{"compound": "YRuIrGe2", "space_group": "I-4m2", "method": "DFT-r2SCAN", "remark": "metallic, and in good metals electrons carry most of the heat", "K/G": 1.94, "compressional wave velocity [km s⁻¹]": 5.16, "transverse elastic wave velocity vt [km s⁻¹]": 2.85, "mean sound speed [km s⁻¹]": 3.18, "Debye characteristic temperature [K]": 364, "minimum lattice thermal conductivity κ_min [W/mK]": 0.89}
{"compound": "La2Ni7Al3", "space_group": "P2/m", "method": "DFT-r2SCAN", "remark": "metallic, and in good metals electrons carry most of the heat", "K/G": 2.43, "compressional wave velocity [km s⁻¹]": 5.29, "transverse elastic wave velocity vt [km s⁻¹]": 2.73, "mean sound speed [km s⁻¹]": 3.05, "Debye characteristic temperature [K]": 367, "minimum lattice thermal conductivity κ_min [W/mK]": 0.97}